We ran LDA on Mg4SeTe3 (space group R3m, no. 160) and found that its unit-cell volume (hexagonal axes) is 748.2 Å³ and its number of atoms in the cell is 24.
We ran CHGNet 0.3.0+D3(BJ) (machine-learned potential) on W4S3Se5 (space group Cm, no. 8) and found that its unit-cell volume (24 atoms) is 456.1 Å³.